Within HSE06, InAl$_{2}$N$_{3}$ [#36] is found to have a maximum directional lattice thermal conductivity κ$_{lat}$ at T = 300 K with the HSE06 hybrid functional of 68.44 W/(m·K).